* cubic OsReTi$_2$ [Fm$\bar{3}$m, #225]: r²SCAN Ti 3d PDOS at E$_F$ (states/eV/Ti atom) 0.31, Re 5d PDOS at E$_F$ (states/eV/Re atom) 0.93, Os 5d PDOS at E$_F$ (states/eV/Os atom) 0.72
* Pb2NbO2(SeO3)2Br [P21]: r²SCAN ΔE$_{hull}$ 0.0 meV per atom, cohesive energy 4.48 eV/atom, density ρ 6.08 g/cm^3, formation energy with SOC -1.488 eV/atom
* fergusonite NbYO$_4$: r²SCAN nearest-neighbour bond length d(Nb–O) 1.85 Å, nearest-neighbour bond length d(Y–O) 2.31 Å
* tetragonal IrBaGe$_3$ [I4mm, #107], (001) surface, outermost layer half a layer of Ba, subsurface Ir: r²SCAN workfunction 1.89 eV
* tetragonal Ga$_2$MgSiAs$_4$ [I$\bar{4}$2m, #121], substitutional thulium impurity at the magnesium site, growth conditions giving the lowest defect formation energy: r²SCAN with HSE06 band edges defect formation energy at the valence band maximum (q = +1) 1.19 eV, defect formation energy at the valence band maximum (q = 0) 2.73 eV
* orthorhombic AlScGe [Cmcm, #63], (130) surface, outermost layer Ge, subsurface Sc: r²SCAN tensile surface stress τ averaged over in-plane directions 1.9 N/m
* monoclinic Ta$_2$FeTe$_6$ [C2/m, #12], nonmagnetic calculation: r²SCAN+rVV10 computed energy band gap 0.00 eV
* orthorhombic ordered Hf$_{0.5}$Ti$_{0.5}$O$_2$ [Cmmm, #65]: SevenNet-0 (machine-learned potential) Voigt–Reuss–Hill shear modulus 94.10 GPa, E$_{VRH}$ 245.2 GPa, Voigt-Reuss-Hill Poisson ratio ν$_{VRH}$ 0.303, longitudinal wave velocity of the polycrystalline aggregate 6.965 km/s, shear sound speed (polycrystalline) 3.704 km/s, θ$_D$ from elastic constants 542.5 K
* rhombohedral In$_4$MnMgS$_8$ [R3m, #160]: r²SCAN DOS effective mass m$_d$* of the conduction band 0.16 m_e, conduction-band effective DOS at 300 K 1.7e+18 cm^-3, gap to the next-higher conduction band in the same spin channel 0.58 eV, m$_h$ 1.1 m_e, density of states effective mass of holes 2.0 m_e, effective DOS N$_v$ (T = 300 K) 7e+19 cm^-3
* hexagonal Ta$_3$LiB$_8$ [P6/mmm, #191]: r²SCAN NN B–B separation 1.77 Å, nearest-neighbour bond length d(Ta–B) 2.40 Å, nearest-neighbour bond length d(Li–B) 2.54 Å
* orthorhombic In$_2$AuPt$_2$MgLa$_3$ [Amm2, #38]: r²SCAN In NQCC (absolute value) 78.0 MHz, highest In NQR frequency 13.0 MHz
* Ag2CdPbS2Se2 [Fmm2]: HISS (remark: doubtful) computed minimum vertical band gap 0.650 eV